| Formula | Theory | Remark | Result |
|---|---|---|---|
| Im-3m Fe(110) on F-43m LiZnN(110) | r2SCAN+rVV10 | this method failed a lab check: work of separation | work of separation 2.38 J/m² |
| film of tetragonal CuGaTe2(103) on chalcopyrite CuAlTe2(103), lattice match 2 | r2SCAN+rVV10 | - | work of separation 1.37 J/m²; shortest distance across 2.56 Å; interface dipole -0.31 eV |
| film of hexagonal NiSb(10-11) on tetragonal Pt2Si(100) | r2SCAN+rVV10 | - | work of separation 2.62 J/m²; shortest distance across 2.49 Å; contact potential -0.906 eV |
| film of monoclinic Te2O5(001) on monoclinic MgV2O6(001) | r2SCAN+rVV10 | - | work of separation 0.95 J/m²; shortest distance across 1.79 Å |
| Pbcn W2C(010) on I4/mmm TiAl3(101) | r2SCAN+rVV10 | - | work of separation 4.87 J/m²; shortest distance across 1.96 Å; contact potential 0.236 eV |
| film of rhombohedral BaGeF6(11-20) on orthorhombic GeSe(100) | r2SCAN+rVV10 | - | work of separation 0.236 J/m²; shortest distance across 2.92 Å; interface dipole -0.0625 eV |
| Fm-3m LaS(100) on Fm-3m Ir(100), fit 2 | r2SCAN+rVV10 | - | work of separation 3.17 J/m²; shortest distance across 2.78 Å; contact potential -3.62 eV |
| film of cubic MgTe2(110) on monoclinic As2S3(010) | r2SCAN+rVV10 | - | work of separation 0.27 J/m²; shortest distance across 2.75 Å; interface dipole 0.19 eV |